Calculated properties

orthorhombic Ti$_{5}$Ni$_{2}$Zn$_{4}$ (Pbam, #55) by r²SCAN → ΔH$_{f}$ -0.33 eV per atom
HfGe$_{2}$/AlN(000-1) contact by r²SCAN → interfacial energy γ 1.58 J m-2
monoclinic Ba$_{3}$Ca$_{2}$Si$_{2}$N$_{6}$ (C2/c, #15), point defect Ba$_{Ca}$ by r2SCAN with HSE06 band edges → (+1/0) charge transition level above the VBM 0.11 eV, (+1/0) charge transition level below the CBM 2.52 eV, (0/−1) charge transition level above the VBM 2.55 eV
Na3SmSc2Te6 (#12) by r2SCAN+rVV10 shifted to the HSE06 gap → long-wavelength limit of the optical refractive index n$_{∞}$ 2.72, high-frequency dielectric constant 7.41, index of refraction at 589 nm 3.25, Δn (long-wavelength limit) 0.244, birefringence at 589 nm 0.588, direct absorption onset at α = 1 μm⁻¹ 2.26 eV
tetragonal Ta$_{2}$MoCr (P4/mmm, #123) by r²SCAN → calculated band gap with SOC 0.00 eV
Ba4MgTe5 (R-3m) by r²SCAN → lowest ω$_{opt}$(Γ) (< 0 if imaginary) 32.39 1/cm, relative permittivity ε$_{r}$ (electronic contribution, averaged over directions) 5.834, n$_{avg}$ (long-wavelength limit, mean over directions) 2.415, n$_{e}$ − n$_{o}$ 0.003
Pna21 LiB3O5(100) on P63/mmc MgMoN2(0001) by r2SCAN+rVV10 → ideal work of separation 2.11 J m-2, minimum distance across the interface d$_{min}$ 1.43 Å, interface dipole -0.15 eV
hexagonal Ti$_{5}$CoSb$_{3}$ (P6$_{3}$/mcm, #193) by r²SCAN → ΔH$_{f}$ -0.53 eV per atom
monoclinic LiCrP$_{2}$O$_{7}$ (P2$_{1}$, #4) by HSE → calculated direct band gap 4.80 eV
monoclinic TlPbMnCl$_{5}$ (C2/c, #15) by r2SCAN+U+rVV10 → largest sphere-integrated spin magnetisation 4.34 μ_B
Pd6AgZn (C2/m) by r²SCAN → ε″ (interband, 0.5 eV) 73, ε″ (interband, 0.75 eV) 54, ε″ (interband, 1 eV) 42, ε″ (interband, 1.25 eV) 35, ε″ (interband, 1.5 eV) 29, ε″ (interband, 2 eV) 20
amorphous Hf63Zr37 oxide by r²SCAN (remark: a learned potential made the glass) → static relative permittivity 20.374